Simulation summary

compound & space group & functional & result \\
\hline
ZnInTiF6 & C2/c & r²SCAN+U & electron effective mass m_e* at 3° from a 45 m_e \\
Ba5In2As6 & Pbam & r²SCAN+rVV10 & electron m* (∥ c) 0.21 m_e; m_e*[010] 0.32 m_e; electron effective mass along the a axis 1.6 m_e \\
PbO & P212121 & r²SCAN & electron m* (∥ c) 0.47 m_e; m_e*[010] 0.63 m_e; electron effective mass along the a axis 0.93 m_e \\
TlZnRhF6 & Imma & r²SCAN & m_e*[010] 1.1 m_e; electron effective mass along the a axis 14 m_e; electron m* (∥ c) 15 m_e \\
Au(NO2)(NO3)4 & P21/c & r²SCAN+rVV10 & effective mass of electrons at an angle of 8° to the normal of the ab plane 8.3 m_e; electron effective mass m_e* at 8° from a 14 m_e \\
C12H9BrO & Cc & r²SCAN+rVV10 & electron effective mass along a direction 3° from [001] 1.5 m_e; m_e*[010] 1.7 m_e; conduction-band effective mass 3° off the bc-plane normal 7.9 m_e \\
RbKAuAs & Ama2 & r²SCAN+rVV10 & electron effective mass along the a axis 0.17 m_e; electron m* (∥ c) 0.62 m_e; m_e*[010] 1.0 m_e \\
C38H34Br2P2Pd & P-1 & r²SCAN+rVV10 & m_e* at 10° from [10−1] 7.0 m_e; m_e* at 8° from [101] 22 m_e \\
CeAgNSe & P4/nmm & r²SCAN & in-plane electron effective mass m*_ab 8.1 m_e; electron m* (∥ c) 6.2 m_e \\
ordered Na0.5Li0.5ZnCl3 & C2/c & r²SCAN+rVV10 & m_e*[010] 0.53 m_e; m_e* perpendicular to that axis 0.47 m_e \\
BeSO4·4H2O & I-4c2 & r²SCAN+rVV10 & in-plane electron effective mass m*_ab 0.56 m_e; electron m* (∥ c) 0.57 m_e \\
Yb3AuO6 & P-1 & r²SCAN & electron effective mass m_e* at 3° from a 18 m_e \\